DFT results

compound, symmetry, functional, remark, net magnetic moment μ [μB/atom]
LaCrS₃, "Pnma, no. 62", DFT-r2SCAN, -, 0.00
Cs₂Se₃S₂, "Cmc2₁, no. 36", r²SCAN+rVV10, -, 0.00
K2LuScS4, P-3m1, DFT-HSE06, -, 0.00
magnesium iodate, "P3, no. 143", HSE06+D3, -, 0.00
Zr₂Re, "I4/mmm, no. 139", DFT-r2SCAN, -, 0.00
BeCO3, I41/acd, DFT-r2SCAN, -, 0.00
Ca₂MgPN, "Ima2, no. 46", DFT-r2SCAN, -, 0.00
Ba₃Lu₄O₉, "R32, no. 155", DFT-HSE06, -, 0.00
CsYbI₃, "Pnma, no. 62", DFT-PBE, -, 0.00
Mn3ZnN, Pm-3m, DFT-PBEsol, -, 0.76
NbN, I41md, DFT-r2SCAN, -, 0.00
Ta₂CoSi₂, "Immm, no. 71", DFT-PBE, -, 0.00
BiAlTeO₆, "Pna2₁, no. 33", DFT-HSE06, -, 0.00
Ba2TlSn4Bi, R-3m, r²SCAN+rVV10, -, 0.00
yttrium monoselenide, "R3m, no. 160", DFT-r2SCAN, -, 0.00
SrB₈O₇N₄, "C2, no. 5", DFT-r2SCAN, -, 0.00
FeSi2O5(OH), P-1, r²SCAN+U, -, 0.00
Ti₃Si, "Pm3̄m, no. 221", DFT-PBE, -, 0.00
double perovskite Gd₂ZnMnO₆, -, DFT-PBE, -, 1.10
GdCoSi₃, "I4mm, no. 107", DFT-r2SCAN, -, 0.00
LiHo(CN₂)₂, "Pnnm, no. 58", r²SCAN+rVV10, 4f moments left out, 0.00
lead(IV) fluoride, "F222, no. 22", DFT-PBE, -, 0.00
Cs4AgGaTe4, I222, DFT-r2SCAN, -, 0.00
LiCuHgBr₄, "I4̄, no. 82", DFT-r2SCAN, -, 0.00
Ce₂Co₁₅Ga₂, "R3̄m, no. 166", DFT-r2SCAN, -, 1.16
h-boron nitride, "P6₃/mmc, no. 194", optB86b-vdW, -, 0.00
LiPt₂Al, "Fm3̄m, no. 225", DFT-r2SCAN, -, 0.00
NaZn₄Bi₃, "R3̄m, no. 166", DFT-r2SCAN, -, 0.00
K₄Li₃Be₃(BF₄)F₁₂, "P4̄3n, no. 218", DFT-PBEsol, -, 0.00
K₃Ni₂F₈, "Pmma, no. 51", DFT-HSE06, -, 0.00
3R-MoS2, R3m, HSE06+D3, -, 0.00
BTON, "Pmc2₁, no. 26", DFT-r2SCAN, -, 0.00